| Crystal | Symmetry | Functional | Remark | Result |
|---|---|---|---|---|
| Sr₂ScTaO₆ | No. 14 | r²SCAN | - | maximum phonon frequency 832 cm-1; phonon band center 315 cm-1; TD derived from the average phonon frequency 604 K; maximum phonon gap 145 cm-1; zero-point energy 58.5 meV atom⁻¹; specific isochoric heat capacity cv at T = 298 K 0.404 J g⁻¹ K⁻¹ |
| WMoTeSeS2 | P3m1 | r²SCAN+rVV10 | may be too low, without LO-TO splitting | maximum phonon frequency 450 cm-1 |
| AgCrSnSe₂S₂ | No. 44 | r²SCAN | may be too low, without LO-TO splitting | maximum phonon frequency 337 cm-1 |
| La₇Rh₃ | No. 186 | r²SCAN | - | maximum phonon frequency 136 cm-1; phonon band center 75 cm-1; TD derived from the average phonon frequency 144 K; maximum phonon gap 0 cm-1; zero-point energy 14.0 meV atom⁻¹; specific isochoric heat capacity cv at T = 298 K 0.192 J g⁻¹ K⁻¹ |
| Sr₃MgCoO₆ | No. 15 | r²SCAN+U | - | maximum phonon frequency 622 cm-1; highest Γ-point LO phonon wavenumber 622 cm-1; phonon band center 316 cm-1; TD derived from the average phonon frequency 606 K; maximum phonon gap 16 cm-1; zero-point energy 58.8 meV atom⁻¹ |
| KNaSmTaO5 | P4/nmm | r²SCAN | - | maximum phonon frequency 846 cm-1; highest Γ-point LO phonon wavenumber 846 cm-1; phonon band center 309 cm-1; TD derived from the average phonon frequency 593 K; maximum phonon gap 45 cm-1; zero-point energy 57.5 meV atom⁻¹ |
| KGdS₂ | No. 166 | r²SCAN+rVV10 | - | maximum phonon frequency 290 cm-1; highest Γ-point LO phonon wavenumber 290 cm-1; phonon band center 169 cm-1; TD derived from the average phonon frequency 323 K; maximum phonon gap 0 cm-1; zero-point energy 31.3 meV atom⁻¹ |
| CuScSe₂ | No. 12 | r²SCAN | - | maximum phonon frequency 296 cm-1; highest Γ-point LO phonon wavenumber 293 cm-1; phonon band center 152 cm-1; TD derived from the average phonon frequency 292 K; maximum phonon gap 0 cm-1; zero-point energy 28.3 meV atom⁻¹ |
| ZnMnWO₆ | No. 102 | r²SCAN+U | - | maximum phonon frequency 874 cm-1; phonon band center 389 cm-1; TD derived from the average phonon frequency 746 K; maximum phonon gap 50 cm-1; zero-point energy 72.3 meV atom⁻¹; specific isochoric heat capacity cv at T = 298 K 0.413 J g⁻¹ K⁻¹ |
| Ba₃AlP₃ | No. 64 | r²SCAN+rVV10 | - | maximum phonon frequency 410 cm-1; highest Γ-point LO phonon wavenumber 410 cm-1; phonon band center 166 cm-1; TD derived from the average phonon frequency 319 K; maximum phonon gap 46 cm-1; zero-point energy 30.9 meV atom⁻¹ |
| Ag₂C₂O₅ | No. 1 | r²SCAN | - | maximum phonon frequency 1783 cm-1; highest Γ-point LO phonon wavenumber 1782 cm-1; phonon band center 508 cm-1; TD derived from the average phonon frequency 975 K; maximum phonon gap 225 cm-1; zero-point energy 94.5 meV atom⁻¹ |
| Li2S | Pnma | r²SCAN | - | maximum phonon frequency 499 cm-1; highest Γ-point LO phonon wavenumber 499 cm-1; phonon band center 281 cm-1; TD derived from the average phonon frequency 539 K; maximum phonon gap 7 cm-1; zero-point energy 52.3 meV atom⁻¹ |
| SrBi₂O₆ | No. 162 | r²SCAN | - | maximum phonon frequency 594 cm-1; highest Γ-point LO phonon wavenumber 583 cm-1; phonon band center 314 cm-1; TD derived from the average phonon frequency 602 K; maximum phonon gap 80 cm-1; zero-point energy 58.4 meV atom⁻¹ |
| enargite-type copper thiophosphate | - | r²SCAN | - | maximum phonon frequency 509 cm-1; highest Γ-point LO phonon wavenumber 506 cm-1; phonon band center 230 cm-1; TD derived from the average phonon frequency 442 K; maximum phonon gap 79 cm-1; zero-point energy 42.8 meV atom⁻¹ |
| NiAu₂GaO₆ | No. 15 | r²SCAN+U | - | maximum phonon frequency 752 cm-1; phonon band center 373 cm-1; TD derived from the average phonon frequency 715 K; maximum phonon gap 44 cm-1; zero-point energy 69.3 meV atom⁻¹; specific isochoric heat capacity cv at T = 298 K 0.301 J g⁻¹ K⁻¹ |
| BaGa2As2O7 | R32 | r²SCAN | - | maximum phonon frequency 989 cm-1; highest Γ-point LO phonon wavenumber 989 cm-1; phonon band center 342 cm-1; TD derived from the average phonon frequency 656 K; maximum phonon gap 181 cm-1; zero-point energy 63.6 meV atom⁻¹ |
| Sn₃GeO₈ | No. 71 | r²SCAN | - | maximum phonon frequency 812 cm-1; phonon band center 397 cm-1; TD derived from the average phonon frequency 762 K; maximum phonon gap 23 cm-1; zero-point energy 73.9 meV atom⁻¹; specific isochoric heat capacity cv at T = 298 K 0.391 J g⁻¹ K⁻¹ |
| BaCo₂Sn₂O₇ | No. 12 | r²SCAN+U | - | maximum phonon frequency 778 cm-1; highest Γ-point LO phonon wavenumber 775 cm-1; phonon band center 311 cm-1; TD derived from the average phonon frequency 596 K; maximum phonon gap 34 cm-1; zero-point energy 57.8 meV atom⁻¹ |
| MgGaF₅ | No. 19 | r²SCAN | - | maximum phonon frequency 678 cm-1; highest Γ-point LO phonon wavenumber 678 cm-1; phonon band center 316 cm-1; TD derived from the average phonon frequency 606 K; maximum phonon gap 21 cm-1; zero-point energy 58.7 meV atom⁻¹ |
| Na₂ZrSe₃ | No. 12 | r²SCAN | - | maximum phonon frequency 260 cm-1; highest Γ-point LO phonon wavenumber 260 cm-1; phonon band center 140 cm-1; TD derived from the average phonon frequency 269 K; maximum phonon gap 0 cm-1; zero-point energy 26.1 meV atom⁻¹ |
| CrSbTe | No. 198 | r²SCAN | may be too low, without LO-TO splitting | maximum phonon frequency 230 cm-1 |
| Al₄SiO₈ | No. 12 | r²SCAN | - | maximum phonon frequency 994 cm-1; highest Γ-point LO phonon wavenumber 994 cm-1; phonon band center 515 cm-1; TD derived from the average phonon frequency 988 K; maximum phonon gap 0 cm-1; zero-point energy 95.8 meV atom⁻¹ |
| Cs2UCl6 | P-3m1 | r²SCAN+U | - | maximum phonon frequency 301 cm-1; phonon band center 113 cm-1; TD derived from the average phonon frequency 217 K; maximum phonon gap 91 cm-1; zero-point energy 21.0 meV atom⁻¹; specific isochoric heat capacity cv at T = 298 K 0.302 J g⁻¹ K⁻¹ |
| Ca₂TaN₃ | No. 36 | r²SCAN | - | maximum phonon frequency 858 cm-1; phonon band center 356 cm-1; TD derived from the average phonon frequency 683 K; maximum phonon gap 50 cm-1; zero-point energy 66.3 meV atom⁻¹; specific isochoric heat capacity cv at T = 298 K 0.379 J g⁻¹ K⁻¹ |